{"formula": "ErS–GaN(000-1) interface", "xc": "r2SCAN with HSE06 band edges", "remark": "this method failed its lab check; 4f levels left out", "electron barrier [eV]": 0.02, "hole barrier [eV]": 3.13}
{"formula": "YRh2–6H-SiC(000-1) interface", "xc": "r2SCAN with HSE06 band edges", "remark": "this method failed its lab check", "electron barrier [eV]": 1.11, "hole barrier [eV]": 1.80}